Simulation summary

C$_{6}$H$_{14}$Cl$_{2}$CuN$_{6}$O$_{4}$ (P2$_{1}$/c)
functional: r²SCAN+rVV10
effective density of valence states at 300 K: 4.4e+20 per cm³
distance to the next valence band of its spin: 0.00 eV
distance to the valence top of the other spin: 0.73 eV

rock-salt strontia (Fm-3m), temperature: 300
functional: PBEsol
lattice thermal conductivity in its best direction at 300 K by the Boltzmann equation in PBEsol: 11.51 W/(m K)
mean lattice thermal conductivity with one isotope of each element at 300 K by the Boltzmann equation in PBEsol: 11.54 W/(m K)
share of the heat-carrying phonons' scattering that is by four-phonon collisions at 300 K by the Boltzmann equation in PBEsol: 13.2 %
free path beyond which half of the heat is carried at 300 K by the Boltzmann equation in PBEsol: 81.6 nm
lattice thermal conductivity along a at 300 K by the Boltzmann equation in PBEsol: 11.51 W/(m K)
lattice thermal conductivity along b at 300 K by the Boltzmann equation in PBEsol: 11.51 W/(m K)
measured: thermal conductivity 10 W/(m K) (ceramic, 298 K)